First-principles data

Task: estimate the r2SCAN result for tetragonal ZrTiCo$_{6}$Al$_{4}$ [I4/mmm].
Answer: theoretical bandgap energy 0.00 eV

Q: What does r2SCAN+rVV10 give for monoclinic KCeGeS$_{4}$ [P2$_{1}$]?
A: The average Bader volume of K is 21.6 Å³, the average Bader volume of Ce is 20.3 Å³, the average Bader volume of Ge is 12.2 Å³ and the average Bader volume of S is 31.8 Å³.

Task: estimate the PBEsol result for monoclinic Fe$_{3}$Pt [P2/m].
Answer: theoretical density 11.94 g/cm3, mean distance to the closest neighbouring atom 2.477 angstrom, a 2.581 angstrom, cell length b 4.043 angstrom, cell length c 4.941 angstrom and conventional unit cell angle β 102.1 °

Task: estimate the r2SCAN result for CaMgP2O7 [P-1].
Answer: optical dielectric constant 2.68, ε$_{ionic}$ 5.54, n 1.64, birefringence 0.025, optical reflectivity at photon energies below E$_{g}$ 0.059 and electronic polarizability α$_{e}$ 10.8 Å³ per formula unit

Q: What does PBEsol give for Co2NiPt3 [P3m1]?
A: The magnetic moment is 0.90 μ_B/atom.

Task: estimate the HSE06 + spin-orbit coupling result for electrons in BaWTeO5F2 [P21/c].
Answer: highest power factor normalised by the relaxation time at 300 K 5.9 ×10¹⁰ W/(m K² s), highest power factor normalised by the relaxation time at 600 K 6.3 ×10¹⁰ W/(m K² s) and highest power factor normalised by the relaxation time at 900 K 8.7 ×10¹⁰ W/(m K² s)

Task: estimate the r2SCAN result for rhombohedral LaY$_{2}$Pd$_{9}$ [R-3m].
Answer: ε$_{2}$ at 3 eV excluding the intraband (Drude) term 14 and ε$_{2}$ at 5 eV excluding the intraband (Drude) term 6.8

Q: What does r2SCAN with HSE06 band edges give for a Pb$_{Zr}$ center in monoclinic Pb$_{5}$Zr$_{4}$TiO$_{15}$ (PZT 80/20) [Cm] (site 2a at 0.45 0 0.11) (remark: further charges may be stable)?
A: The (0/-2) level relative to the valence band maximum is 2.24 eV and the (0/-2) level's depth below the conduction band minimum is 1.76 eV.

Q: What does HSE06 give for a random alloy of Sc$_{2}$Te$_{0.312}$S$_{2.688}$ [Fddd]?
A: The bandgap calculated with spin–orbit coupling (SOC) is 1.37 eV, the theoretical E$_{g}$^dir is 1.51 eV, the theoretical E$_{g}$ bowing factor is 3.08 eV and the optical bowing coefficient including spin–orbit interaction is 3.77 eV.

Task: estimate the r2SCAN result for monoclinic LaPd$_{2}$Al$_{8}$ [C2/m].
Answer: unscreened plasma energy of the conduction electrons 4.08 eV, minimum unscreened plasma energy over polarizations 3.75 eV, lowest plasmon frequency 14.97 eV, plasmonic FOM (−Re ε/Im ε) at 633 nm 0.12, fraction of incident sunlight absorbed by an opaque specimen 38 % and visible light transmission (VLT) through a 10 nm film 18 %

Q: What does HSE06 give for tetragonal Ni$_{2}$AuCd [P4/mmm] (+1% uniaxial strain along [100])?
A: The D(E) averaged from about 0.2 eV below to about 0.2 eV above E$_{F}$ is 0.331 states/eV per atom, the mean carrier speed at the Fermi energy is 6.984 10⁵ m/s, the strain-induced change in total energy is 0.321 meV atom⁻¹ and the uniaxial normal stress (compression negative) is 0.590 GPa.

Task: estimate the r2SCAN+rVV10 result for 1T''-vanadium(IV) telluride.
Answer: N_3d(E$_{F}$) of V in states/(eV·V atom) 0.96, N_5s(E$_{F}$) of Te in states/(eV·Te atom) 0.009 and N_5p(E$_{F}$) of Te in states/(eV·Te atom) 0.29

Task: estimate the HSE06 result for interstitial N in bixbyite In2O3 [Ia-3] (remark: further charges may be stable).
Answer: zero-phonon line for electron capture in charge state +3 1.55 eV, lattice relaxation energy for electron capture by the +3 charge state 1.32 eV, ⟨ħω⟩ (e⁻ capture, initial q = +3) 112 meV and classical barrier for nonradiative electron capture in the +3 charge state 0.01 eV

Q: What does r2SCAN give for ordered YTe0.25Se0.25S0.5 [P2/m, no. 10]?
A: The elastic constant C$_{44}$ is 63.6 GPa, the elastic constant C$_{55}$ is 64.0 GPa, the elastic constant C$_{66}$ is 42.3 GPa, the elastic constant C$_{15}$ is -28.2 GPa, the elastic constant C$_{25}$ is 28.0 GPa and the elastic constant C$_{35}$ is 0.7 GPa.

Task: estimate the HSE06 result for InGa2Al2As5 [I-4m2] (+3% uniaxial strain along [110], other dimensions held).
Answer: theoretical E$_{g}$ (direct) 1.177 eV, strain-induced change in total energy 7.191 meV atom⁻¹ and uniaxial normal stress (compression negative) 3.168 GPa

Q: What does r2SCAN+rVV10 give for orthorhombic Sr$_{3}$Rh [Cmcm]?
A: The plasma frequency is 2.66 eV, the Fermi velocity v$_{F}$ (rms) is 3.90 ×10⁵ m/s, the interconnect figure of merit ρλ is 28.6 ×10⁻¹⁶ Ω m², the ω$_{p}$,min is 2.33 eV, the Drude plasma energy (maximum over directions) is 3.12 eV and the ρ$_{0λ}$ along the best axis is 20.6 ×10⁻¹⁶ Ω m².

Q: What does r2SCAN+rVV10 give for rhombohedral Pm$_{2}$GeCl$_{2}$ [R-3m] (remark: 4f levels left out)?
A: The distance to the convex hull is 5 meV atom⁻¹ and the theoretical density is 5.11 g/cm3.

Task: estimate the r2SCAN result for PdPt2AgO6 [Cmmm].
Answer: D(E) averaged from about 0.4 eV below to about 0.4 eV above E$_{F}$ 0.343 states/eV per atom and energy of mixing ΔE$_{mix}$ (reference states: Pt$_{3}$AgO$_{6}$ and Pd$_{3}$AgO$_{6}$, both in space group Cmmm) -28.02 meV atom⁻¹

Q: What does r2SCAN give for Ca4GeN4 [P21/c]?
A: The average volume per atom is 15.4 Å^3/atom.

Task: estimate the r2SCAN+rVV10 result for tetragonal Ag$_{2}$CdGeTe$_{4}$ [I-4] (at 300 K).
Answer: Λ$_{median}$ of heat-carrying phonons 32 nm, median group velocity of heat-carrying phonons 1.5 km s⁻¹ and thermal-conductivity-weighted median phonon lifetime 17 ps

Q: What does r2SCAN give for tetragonal Li$_{4}$RhIrGa$_{2}$ [P-4m2]?
A: The hyperbolic spectral bandwidth Δ(ħω) is 0.00 eV and the average interband contribution to Im(ε) in the 800–2500 nm range is 31.

Q: What does HSE06 give for tetragonal Au$_{3}$Pd [I4/mmm] (on the lattice of Au3Cu)?
A: The bulk elastic modulus is 184 GPa.

Q: What does r2SCAN+rVV10 with HSE06 band edges give for Tm$_{2}$O$_{2}$S (01-11) (P-3m1) on MgPdF$_{6}$ (01-12) (R-3) (remark: 4f levels left out)?
A: The VBO (Tm$_{2}$O$_{2}$S relative to MgPdF$_{6}$) is 3.35 eV and the CBO (Tm$_{2}$O$_{2}$S relative to MgPdF$_{6}$) is 3.25 eV.

Q: What does HSE06 give for the Cl$_{Te}$–Cl$_{Te}$ pair in cubic zinc telluride (remark: the host may rearrange around Cl_Te–Cl_Te(0))?
A: The spin magnetic moment in the 0 charge state is 0 Bohr magnetons.